Computed values

S3 V2 in P2_1/c, No. 14; r²SCAN; unit cell volume (Z = 8): 688.8 Å³
Cu5 Ta1 in P-62m, No. 189; r²SCAN; unit cell volume (Z = 1): 75.80 Å³
Cs2 I1 P1 Rb2 in R-3m, No. 166; PET-MAD-S 1.6 (machine-learned potential); unit cell volume (hexagonal axes, Z = 3): 976.7 Å³
Be1 Mg2 S3 in Cc, No. 9; HSE06; unit cell volume (24 atoms): 468.6 Å³; volume per atom: 19.53 Å³
Cl6 Cs1 Ir1 Rb2 in I4/m, No. 87; PBEsol; unit cell volume (20 atoms): 628.0 Å³; volume per atom: 31.40 Å³
Au1 Pt1 in P6_3/mmc, No. 194; SG4; unit cell volume (Z = 2): 63.60 Å³; volume per atom: 15.90 Å³
Ga2 Ir2 Si1 in Pbcn, No. 60; r²SCAN; unit cell volume: 596.0 Å³; number of formula units Z: 8; volume per atom: 14.90 Å³
O1 Sb2 Se2 in C2/m, No. 12; vdW-DF-cx; unit cell volume: 463.6 Å³; number of formula units Z: 4